DFT results

MACE-MPA-0 (machine-learned potential) predicts that BaCu2S4 (I41/a) has a unit cell volume (Z = 4) of 657.2 Å³.
r²SCAN+SOC gives LaLiAuAg (R3m) a volume of the conventional unit cell (hexagonal axes, Z = 3) of 268.7 Å³.
DFT (PBEsol) gives K2LiInAs2 (Cmce) a cell volume of 1257 Å³ and a number of atoms in the cell of 48.
DFT (PBE) predicts that Zr9Cr4Ni (P63/mmc) has a cell volume V (28 atoms) of 526.1 Å³ and a volume per atom of 18.79 Å³.
r²SCAN+rVV10 gives SrThTe2 (R-3m) a volume of the conventional unit cell (hexagonal axes) of 400.4 Å³, a number of formula units Z of 3 and a volume per atom of 33.37 Å³.
SevenNet-l3i5 (machine-learned potential) gives Sc2VAlO6 (R3) a conventional cell volume (hexagonal axes, 30 atoms) of 320.7 Å³.
HSE03 gives Hf2InC (R3m) a unit cell volume (hexagonal axes) of 212.3 Å³, a number of atoms in the cell of 12 and a volume per atom of 17.69 Å³.
r²SCAN+D3(BJ) predicts that NH4At (P-43m) has a cell volume of 84.62 Å³ and a number of atoms in the cell of 6.
r²SCAN+rVV10 predicts that rhombohedral LaAlO3 (R-3c) has a unit cell volume (hexagonal axes, Z = 6) of 324.6 Å³.
r2SCAN meta-GGA predicts that SrMgAsF (P4/nmm) has a cell volume (Z = 2) of 166.2 Å³.
MS0 predicts that Mo3Ru (Immm) has a unit cell volume (8 atoms) of 121.0 Å³.
r2SCAN meta-GGA gives LaAu3 (P63/mmc) a conventional cell volume of 181.7 Å³, a number of atoms in the cell of 8 and a volume per atom of 22.71 Å³.
r2SCAN meta-GGA gives MnO (Cmc21) a cell volume V of 102.7 Å³ and a number of atoms in the cell of 8.
PBEsol+D3(BJ) predicts that CsLiSnCl6 (P312) has a volume of the conventional unit cell of 267.3 Å³ and a number of atoms in the cell of 9.
r2SCAN meta-GGA gives MnPt2Al4 (R-3m) a unit cell volume (hexagonal axes) of 322.6 Å³ and a number of atoms in the cell of 21.
DFT (PBEsol) predicts that Fe7Al8 (P4/mmm) has a volume of the conventional unit cell of 183.2 Å³ and a number of atoms in the cell of 15.
r2SCAN meta-GGA predicts that YNb3O6 (C2/m) has a unit-cell volume (20 atoms) of 259.0 Å³.
PBE+D3(BJ) predicts that GaSbSeTe2 (R3m) has a unit cell volume (hexagonal axes, Z = 3) of 406.1 Å³.
r2SCAN meta-GGA gives SrNiAuZn2 (Cmcm) a volume of the conventional unit cell (Z = 4) of 386.9 Å³ and a volume per atom of 19.35 Å³.
PET-OMAD-S (machine-learned potential) gives willemite-II Si3N4 (I-43d) a volume of the conventional unit cell (Z = 4) of 269.4 Å³.
HSE06 hybrid DFT predicts that B3PSb2 (P3m1) has a unit cell volume of 94.36 Å³ and a number of atoms in the cell of 6.
DFT-LDA gives t-HfO2 a unit cell volume (6 atoms) of 63.83 Å³.
r2SCAN meta-GGA gives ZnIn2SnP4 (Fmm2) a cell volume V (32 atoms) of 772.2 Å³.
DFT (PBEsol) gives BaInCuTe2Se (Cmc21) a unit cell volume (24 atoms) of 666.1 Å³.